Simulation summary

r2SCAN+rVV10 gives tetragonal lithium calcium silicate in I-42m, No. 121 a shear elastic modulus of 63 GPa and a Young's modulus (Y) of 158 GPa.
DFT (r2SCAN) gives Chevrel-phase Mo<sub>6</sub>YS<sub>8</sub> a shear elastic modulus of 46.5 GPa, a Young's modulus (Y) of 120 GPa, a Poisson coefficient of 0.29, a crystallographic density D<sub>x</sub> of 5.60 g/cm3, a modulus of hydrostatic compression of 90.3 GPa and an A<sub>U</sub> of 1.3.
DFT (r2SCAN) gives cubic SnCo<sub>4</sub>S<sub>8</sub> in F-43m, No. 216 a shear elastic modulus of 40.2 GPa, a Young's modulus (Y) of 104 GPa, a Poisson coefficient of 0.29, a crystallographic density D<sub>x</sub> of 4.39 g/cm3, a modulus of hydrostatic compression of 81.8 GPa and an A<sub>U</sub> of 0.64.
DFT (r2SCAN) predicts that cubic TaAlSrBaO<sub>6</sub> in F-43m, No. 216 has a shear elastic modulus of 113 GPa and a Young's modulus (Y) of 281 GPa.